Computed values

1. tetragonal TiAuAl₂ (P4/mmm): HISS+SOC N(E) within ~0.2 eV of EF 0.327 states/eV per atom, ⟨vF⟩ 6.712 10⁵ m/s
2. Y3N2 (R-3m): r2SCAN+rVV10 N(E) within ~0.2 eV of EF 0.574 states/eV per atom
3. trigonal Ti₂Ni₃Si₄ (P3̄m1): PBEsol N(E) within ~0.2 eV of EF 0.438 states/eV per atom, VRH shear modulus G 70.75 GPa, isotropic Young's modulus in the Voigt–Reuss–Hill (VRH) scheme 184.0 GPa, C11 261.0 GPa, C12 93.09 GPa, C13 108.4 GPa
4. rhombohedral Ba₂CuSi (R3m), on the lattice of Ba2PtSi: HSE06 N(E) within ~0.2 eV of EF 0.515 states/eV per atom, ⟨vF⟩ 3.819 10⁵ m/s
5. B2 MnPd (Pm3̄m), +2.4% biaxial strain in the (001) plane, other dimensions held: rev-vdW-DF2 (remark: not the ground state) N(E) within ~0.2 eV of EF 0.566 states/eV per atom, DOS spin polarization near EF -51.18 %, highest spin magnetic moment among all atomic sites 3.950 μ_B; vs lab value: unstrained MnPd (CuAuI type, P4/mmm): ordered moment = 4.4 μB (for Mn, 298 K, neutron diffraction)
6. orthorhombic MnPt₂Ni₅ (Cmmm), on the lattice of MnFe2Ni5: SCAN N(E) within ~0.2 eV of EF 0.786 states/eV per atom, DOS spin polarization near EF -45.88 %, highest spin magnetic moment among all atomic sites 3.487 μ_B
7. cubic RbSrMgIn (F4̄3m): PBEsol N(E) within ~0.2 eV of EF 0.914 states/eV per atom, ⟨vF⟩ 3.962 10⁵ m/s, VRH shear modulus G 7.04 GPa, isotropic Young's modulus in the Voigt–Reuss–Hill (VRH) scheme 18.59 GPa, C11 19.36 GPa, C12 16.16 GPa
8. tetragonal ReNi₄Pd₂Zn (P4̄m2): PBEsol N(E) within ~0.2 eV of EF 0.787 states/eV per atom
9. Mo5Al (Cmmm): r2SCAN-L N(E) within ~0.2 eV of EF 0.961 states/eV per atom
10. Pt2CoAl4 (P4/mmm): PBEsol N(E) within ~0.2 eV of EF 0.455 states/eV per atom, DOS spin polarization near EF -19.13 %, VRH shear modulus G 60.81 GPa, isotropic Young's modulus in the Voigt–Reuss–Hill (VRH) scheme 162.3 GPa, C11 264.3 GPa, C12 81.99 GPa
11. orthorhombic Y₂PdNiAl₄ (Amm2): HSEsol N(E) within ~0.2 eV of EF 0.342 states/eV per atom
12. InAlSb2 (P4/mmm): PBEsol N(E) within ~0.2 eV of EF 0.615 states/eV per atom, orientationally averaged unscreened plasma frequency 9.474 eV, unscreened plasma energy in the basal plane 9.877 eV, unscreened plasma frequency along c 8.611 eV, orientation-averaged ρλ product 6.790 10⁻¹⁶ Ω m², ρ0λ within the basal plane 6.404 10⁻¹⁶ Ω m²
13. trigonal NbV₂Se₄Te₂ (P3m1), no spin: LDA N(E) within ~0.2 eV of EF 1.297 states/eV per atom
14. hexagonal MgRuAs (101̄0) surface (P6̄2m), 11.6 Å film: HSE12 N(E) within ~0.2 eV of EF 0.338 states/eV per atom
15. tetragonal Pd₄Ni₅ (I4/mmm): PBEsol N(E) within ~0.2 eV of EF 1.591 states/eV per atom, DOS spin polarization near EF -76.97 %, VRH shear modulus G 84.91 GPa, isotropic Young's modulus in the Voigt–Reuss–Hill (VRH) scheme 224.8 GPa, C11 348.9 GPa, C12 112.7 GPa
16. orthorhombic MoPd₂Si₃ (110) surface (Pmc2₁), 9.6 Å film: vdW-DF2 N(E) within ~0.2 eV of EF 0.432 states/eV per atom
17. tetragonal LaScGa₂ (P4/mmm), -0.5% uniaxial strain along [001]: PBEsol N(E) within ~0.2 eV of EF 0.596 states/eV per atom, ⟨vF⟩ 3.737 10⁵ m/s, E(ε) − E(0) 0.163 meV/atom, longitudinal stress in uniaxial tension (+) or compression (−) -0.432 GPa
18. rhombohedral Co₄Pd (R3̄m): optPBE-vdW N(E) within ~0.2 eV of EF 0.980 states/eV per atom, DOS spin polarization near EF -66.89 %, highest spin magnetic moment among all atomic sites 1.704 μ_B
19. tetragonal Ta₃PdZn₂ (P4/mmm): r2SCAN-L N(E) within ~0.2 eV of EF 0.574 states/eV per atom
20. Al2In (Pmmn), on the lattice of Mg2In: LDA N(E) within ~0.2 eV of EF 0.478 states/eV per atom
21. tetragonal CaSc₂Rh₃ (P4/mmm): r2SCAN N(E) within ~0.2 eV of EF 0.347 states/eV per atom
22. tetragonal Au₄Al₃ (110) surface (I4/mmm), 4.9 Å film: r2SCAN N(E) within ~0.2 eV of EF 0.329 states/eV per atom
23. ScRu2Ga (Fm-3m), on the lattice of ScCu2Ga: BEEF-vdW N(E) within ~0.2 eV of EF 1.179 states/eV per atom, ⟨vF⟩ 3.299 10⁵ m/s
24. tetragonal IrRhGe₄ (P4/mmm): r2SCAN N(E) within ~0.2 eV of EF 0.377 states/eV per atom
25. Ca3InO (Pm-3m), at 4 GPa: LDA N(E) within ~0.2 eV of EF 0.767 states/eV per atom
26. tetragonal InBi (indium bismuthide) (P4/nmm), +2.4% biaxial strain in the (001) plane: PBEsol (remark: doubtful) N(E) within ~0.2 eV of EF 0.374 states/eV per atom, E(ε) − E(0) 5.923 meV/atom
27. tetragonal In₂AsSb₂P₅ (I4̄m2), on the lattice of In2AsAl2P5: r2SCAN N(E) within ~0.2 eV of EF 0.438 states/eV per atom
28. beta-titanium: PBEsol N(E) within ~0.2 eV of EF 2.158 states/eV per atom, ⟨vF⟩ 3.111 10⁵ m/s
29. trigonal Y₂Pt₃PdGa₂ (P3m1): PBEsol N(E) within ~0.2 eV of EF 0.500 states/eV per atom, VRH shear modulus G 46.76 GPa, isotropic Young's modulus in the Voigt–Reuss–Hill (VRH) scheme 126.1 GPa, C11 209.9 GPa, C12 133.5 GPa, C13 93.05 GPa
30. orthorhombic Zr₂Ru₃PdSi₃ (Amm2): WC N(E) within ~0.2 eV of EF 0.682 states/eV per atom
31. Heusler MnFe₂Si: LDA+SOC N(E) within ~0.2 eV of EF 1.040 states/eV per atom, highest spin magnetic moment among all atomic sites 2.353 μ_B, maximum absolute local orbital moment 0.014 μ_B
32. orthorhombic TaMoPt₈ (Cmmm): optB88-vdW (remark: doubtful: the average over energy may be far from the value at the Fermi level itself, and can even change the other way) N(E) within ~0.2 eV of EF 1.129 states/eV per atom